Calculated properties

crystal & space group & functional & result \\
\hline
triclinic TaP$_{2}$ & P$\bar{1}$, No. 2 & r2SCAN & conventional cell volume 95.64 Å³; number of atoms in the cell 6 \\
cubic Ca$_{3}$NTe & Pm$\bar{3}$m, No. 221 & r2SCAN & conventional cell volume (5 atoms) 113.9 Å³ \\
monoclinic Sn$_{4}$Si$_{3}$C & Pm, No. 6 & PET-OMAD-S (machine-learned potential) & conventional cell volume (8 atoms) 171.0 Å³ \\
orthorhombic Sc$_{2}$Ni$_{2}$Sn & Cmmm, No. 65 & r2SCAN & conventional cell volume 173.3 Å³; number of formula units Z 2 \\
Cu3VSe3Te & R3m & r2SCAN & conventional cell volume (hexagonal axes) 544.9 Å³; number of atoms in the cell 24; volume per atom 22.70 Å³ \\
tetragonal HfIrCuSn & I$\bar{4}$m2, No. 119 & PET-OMAD-S (machine-learned potential) & conventional cell volume 131.7 Å³; number of formula units Z 2; volume per atom 16.46 Å³ \\
La2SnTe & C2/c & r2SCAN & conventional cell volume 1135 Å³; number of atoms in the cell 32 \\
In2O3 & R-3 & MACE-MPA-0 (machine-learned potential) & conventional cell volume (hexagonal axes) 421.7 Å³; number of formula units Z 6 \\